DFT results

At the r2SCAN+rVV10 level, Sb(0001) deposited on MoSi-terminated Mo3Si(001) shows an ideal work of separation (W_sep) of 1.36 J m-2, a metal–substrate work of adhesion W_a (not exceeding 2σ_metal) of 0.60 J m-2, a Young contact angle θ_Y of 0 ° and an interfacial distance of 2.41 Å.

At the r2SCAN+rVV10 level, the orthorhombic FeAl3Si2(100)/monoclinic ScNbO4(110) interface (remark: this method failed a lab check: work of separation) shows a separation work of 1.28 J m-2.